Simulation summary

## ordered Mg0.5Zn0.5O [P3m1, no. 156], biaxially strained by +0.5% in the (0001) plane
LDA results
remark: without LO-TO splitting
highest-frequency Γ mode without LO–TO splitting: 556 cm-1

## L12 ZrIr3 [Pm-3m, no. 221]
PBEsol results
remark: without LO-TO splitting
highest-frequency Γ mode without LO–TO splitting: 213 cm-1

## AgCuIn2 [P3m1]
SevenNet-0 (machine-learned potential) results
remark: without LO-TO splitting
highest-frequency Γ mode without LO–TO splitting: 166 cm-1

## GaAlSb2 [R-3m]
PBEsol results
remark: without LO-TO splitting
highest-frequency Γ mode without LO–TO splitting: 212 cm-1

## Si(BO3)Cl [P-1, no. 2]
r2SCAN+rVV10 results
remark: without LO-TO splitting
highest-frequency Γ mode without LO–TO splitting: 1323 cm-1

## CaF2-type PtAl2
LDA results
remark: without LO-TO splitting
highest-frequency Γ mode without LO–TO splitting: 302 cm-1

## beta-brass (CuZn), biaxially strained by -1% in the (111) plane
SevenNet-0 (machine-learned potential) results
remark: without LO-TO splitting
highest-frequency Γ mode without LO–TO splitting: 189 cm-1

## SnGeTe2 [R3m]
r2SCAN+rVV10 results
remark: without LO-TO splitting
highest-frequency Γ mode without LO–TO splitting: 160 cm-1

## SrPb [Cmcm, no. 63]
PBEsol results
remark: without LO-TO splitting
highest-frequency Γ mode without LO–TO splitting: 118 cm-1

## TlReO4 [P213, no. 198]
r2SCAN results
remark: without LO-TO splitting
highest-frequency Γ mode without LO–TO splitting: 998 cm-1

## BeHfF6 [Cmcm, no. 63]
r2SCAN results
remark: without LO-TO splitting
highest-frequency Γ mode without LO–TO splitting: 857 cm-1

## D022 NbAl3, +2% strain along [110], no Poisson relaxation
PET-MAD-S 1.6 (machine-learned potential) results
remark: without LO-TO splitting
highest-frequency Γ mode without LO–TO splitting: 349 cm-1

## BiSeCl [Pnma, no. 62]
r2SCAN+rVV10 results
remark: without LO-TO splitting
highest-frequency Γ mode without LO–TO splitting: 215 cm-1

## tetragonal LiInO2, biaxially strained by +1% in the (001) plane
PBEsol results
remark: without LO-TO splitting
highest-frequency Γ mode without LO–TO splitting: 516 cm-1

## PbTiSe3 [P4mm, no. 99]
PBEsol results
remark: without LO-TO splitting
highest-frequency Γ mode without LO–TO splitting: 357 cm-1

## Sr4MgRe2O12 [R-3m]
r2SCAN results
remark: without LO-TO splitting
highest-frequency Γ mode without LO–TO splitting: 869 cm-1